DFT results

Li3Hg2In3Se6S2 (space group P1)
functional: DFT-r2SCAN
unit cell volume (Z = 1): 418.7 Å³
volume per atom: 26.17 Å³

IrRu (space group I41/amd, no. 141)
functional: PET-OMat-S (machine-learned potential)
cell volume (Z = 4): 113.0 Å³

Ca3Na2Sb4 (space group P-1, no. 2)
functional: r2SCAN+rVV10
cell volume V (18 atoms): 532.8 Å³

langasite-type Ga2Ge4O14Sr3
functional: DFT-r2SCAN
unit cell volume (Z = 1): 298.8 Å³

KH (space group Fm-3m)
functional: DFT-r2SCAN
cell volume: 180.8 Å³
number of atoms in the cell: 8

Ag8In3 (space group C2/m, no. 12)
functional: DFT-r2SCAN
unit cell volume (Z = 2): 407.1 Å³

InN (space group F-43m, no. 216)
functional: PET-OMat-S (machine-learned potential)
volume of the conventional unit cell: 128.9 Å³
number of atoms in the cell: 8

O4PtTi (space group Cmmm, no. 65)
functional: DFT-r2SCAN
unit cell volume: 128.0 Å³
number of formula units Z: 2

N2TaTi (space group P-6, no. 174)
functional: DFT-PBEsol
cell volume V: 128.4 Å³
number of atoms in the cell: 12

Hf5NiSb3 (space group P63/mcm, no. 193)
functional: DFT-r2SCAN
unit cell volume (Z = 2): 359.1 Å³

Cs3BiCl6 (space group Fm-3m)
functional: DFT-PBEsol
unit-cell volume (Z = 4): 1622 Å³

BaYb2O4 (space group Pnma)
functional: DFT-r2SCAN
volume of the conventional unit cell (28 atoms): 419.2 Å³
volume per atom: 14.97 Å³

Cd2Hg3S3Se2 (space group Imm2, no. 44)
functional: Stillinger-Weber (force field)
volume of the unit cell: 522.8 Å³
number of formula units Z: 2

CoFe3Si4 (space group R3, no. 146)
functional: HSE12s
remark: doubtful
volume of the unit cell (hexagonal axes, 24 atoms): 287.5 Å³

CrMn2Mo3V6 (space group Cmmm, no. 65)
functional: HISS
volume of the conventional unit cell: 307.8 Å³
number of atoms in the cell: 24

Ba2HfO6Ti (space group Fm-3m, no. 225)
functional: DFT-HSE06
cell volume V (40 atoms): 540.4 Å³